At the PBE+D3(BJ) level, NbMoSe4 in Pmma shows an energy of formation of -0.76 eV/atom.
At the r2SCAN meta-GGA level, Cu₃O₄Tl₂ in I4/mmm, #139 (remark: the magnetic order is undecided) shows a net moment of 0.10 μB/atom.
According to r2SCAN meta-GGA, Cs₅F₂₉Hg₆Sn₅ in P2/m, #10 has a calculated Kane energy of the transition across the least direct gap of 2.61 eV.
Experimentally, SiC (α, P63mc) has a band gap of 3.0 eV (300 K). At the HSE06 hybrid DFT level, SiC (carborundum) in Cmc2₁, #36 shows a calculated band gap of 3.26 eV.
At the GGA-PBEsol level, GaRu₃U₂ in R-3m, #166 (remark: the magnetic order is undecided) shows a net moment of 0.08 μB/atom.
According to GGA-PBE, the (001) surface of W2MoSi6 in C222 (6.6 Å film) has a surface energy of 2.08 J/m2.
At the PET-MAD-S 1.6 (machine-learned potential) level, Cd₂HgS₂Se in I-4m2, #119 shows a volume of 26.8 Å³/atom.
At the PBE0 level, B₄Mg₃O₉ in C2/c, #15 shows a calculated band gap of 7.77 eV.
According to r2SCAN meta-GGA, cubic perovskite cesium trifluorozincate has a net moment of 0.00 μB/atom.
According to r2SCAN meta-GGA, KMoNbO₆ in Pmn2₁, #31 has a volume of 14.3 Å³/atom.
According to r2SCAN+rVV10, AlVO₄ (aluminium orthovanadate) in R32, #155 (remark: or more) has a mean electron mass of 50.00 m_e.
According to GGA-PBE, ZnCN₂ (zinc carbodiimide) in I-42d, #122 has a calculated least direct gap of 3.82 eV.
At the r2SCAN+rVV10 level, CoH₄Th in P2₁/m, #11 shows a density of 8.85 g/cm³, an energy above competing phases of 19 meV/atom, a cohesive energy of 3.90 eV/atom and a states at Fermi level of 0.07 per eV per atom.
At the r2SCAN+rVV10 level, O₁₄P₄PbPdSi in P2₁/m, #11 shows a net moment of 0.00 μB/atom.
According to r2SCAN meta-GGA, Cs₂KO₆Os in Fmm2, #42 (remark: the magnetic order is undecided) has a net moment of 0.10 μB/atom.
According to PBE activation and segregation energies in a Korhonen-type stress, solute and void model, 75 nm grain size Cu–0.165% Zr with Σ5(310) CSL boundaries has a log10 of the lifetime in hours of 6.36.